Computed values

Within DD-RSH-CAM, a Cd atom occupying a Ga lattice site in GaNaGeO4 [I-4] (1 in every 5 substituted) is found to have a net spin magnetic moment per cell of 1 μB.
A neutral Sb-on-Sr antisite in SrSbO2Cl [Cmcm] (30-atom cell) was studied in GGA-PBEsol, where its net spin magnetic moment per cell equals 0.999 μB and its maximum local spin moment equals 0.235 μB.
Within r²SCAN, a Ga atom occupying a P lattice site in chalcopyrite-type CuPN2 (1 in every 8 substituted) is found to have a net spin magnetic moment per cell of 2 μB and a maximum local spin moment of 0.202 μB.
Within r²SCAN, a neutral I vacancy (site 2 of 2) in GaI2 [C2] (48-atom cell) is found to have a net spin magnetic moment per cell of 1 μB and a maximum local spin moment of 0.291 μB.
A Ca atom occupying a Cu lattice site in CuSiO3 [Pmma] (1 in every 8 substituted) was studied in r²SCAN+D3(BJ) (remark: not the ground state), where its net spin magnetic moment per cell equals 7 μB and its maximum local spin moment equals 0.728 μB.
Within r²SCAN+D3(BJ), a neutral vacancy on the N sublattice (site 1 of 2) in CoN2O2I [Pnma] (periodic cell with 48 atoms) is found to have a net spin magnetic moment per cell of 3 μB and a maximum local spin moment of 1.992 μB.
Neutral Cu in an interstitial position in Al4In2P5Sb [P3m1] (periodic cell with 36 atoms) was studied in SCAN+rVV10 (remark: doubtful), where its net spin magnetic moment per cell equals 1 μB.
Within r²SCAN, a neutral vacancy on the La sublattice in Ni2LaO4 [I41/a] (periodic cell with 28 atoms) is found to have a net spin magnetic moment per cell of 7 μB and a maximum local spin moment of 0.709 μB.
Within GGA-PBEsol, a Ta atom occupying a U lattice site in MnUBa2O6 [Fm-3m] (1 in every 4 substituted) is found to have a net spin magnetic moment per cell of 19 μB and a maximum local spin moment of 3.811 μB.
A Mn atom occupying a Ni lattice site in Al2NiW [Fm-3m] (25% Mn-doped) was studied in WC (remark: doubtful), where its net spin magnetic moment per cell equals 3.88 μB.
A vanadium atom occupying a Ge lattice site in kesterite-type ZnCu2GeTe4 (1 in every 4 substituted) was studied in r²SCAN+rVV10 (remark: doubtful: the moment doesn't fit the electron count, so bands are partly filled on this k-mesh), where its net spin magnetic moment per cell equals 1.908 μB and its maximum local spin moment equals 2.082 μB.
A neutral O interstitial in IrY6O12 [R-3] (periodic cell with 38 atoms) was studied in r²SCAN, where its net spin magnetic moment per cell equals 6 μB and its maximum local spin moment equals 1.385 μB.
Within LDA, Ga9In15Te12As2Se10 [Cm] (far configuration) (remark: doubtful) is found to have a net spin magnetic moment per cell of 0.000 μB.
A Te atom occupying an I lattice site (site 1 of 2) in Tl2ScKI6 [R3] (1 in every 18 substituted) was studied in r²SCAN, where its net spin magnetic moment per cell equals 1 μB and its maximum local spin moment equals 0.438 μB.
A Ru atom occupying a Co lattice site (8-fold site) in Ga3Co4Mn [R-3m] (1 in every 16 substituted) was studied in GGA-PBEsol, where its net spin magnetic moment per cell equals 17.39 μB and its maximum local spin moment equals 2.917 μB.
Within optB88-vdW, a neutral vacancy on the F sublattice (site 2 of 3) in VZnF5 [C2/c] (periodic cell with 28 atoms) is found to have a net spin magnetic moment per cell of 9 μB and a maximum local spin moment of 2.449 μB.